Simulation summary

Within r2SCAN, AuIn4SbAs4 in No. 44 (remark: doubtful) is found to have a ΔE_mix vs. Imm2 In4AuSb5 and Imm2 In4AuAs5 of -20.64 meV per atom.